Crystal, Space group, Theory, Unit cell volume [Å³], Number of formula units Z, Volume per atom [Å³]
Y2(O2)3, P-1, r2SCAN, 90.24, 1, 11.28